DFT results

According to r2SCAN meta-GGA, monoclinic CsRbAuF6 (space group Cm) has a magnetic moment of 0.00 μB per formula unit.

At the r2SCAN+rVV10 level, monoclinic LaPS4 (space group P2_1/c) shows a magnetic moment per formula unit of 0.00 μB.

At the DFT (PBEsol) level, Na2Au (space group I4/mcm) shows a net moment of 0.00 μB/formula unit.

According to r2SCAN meta-GGA, HgReO4 (space group P-1) has a net moment of 0.00 μB per formula unit.